Compound & Space group & Functional & n-type Fermi-level limit below E$_C$ [eV] & p-type doping limit above the VBM [eV] \\
\hline
AgZn2InTe4 & I-42m & the study of doping limits (r2SCAN, against HSE06's band edges) & 0.37 & 0.21 \\
tetragonal GaGe$_2$Sb & I-42d & the study of doping limits (r2SCAN+rVV10, against HSE06's band edges) & 0.41 & -0.39 \\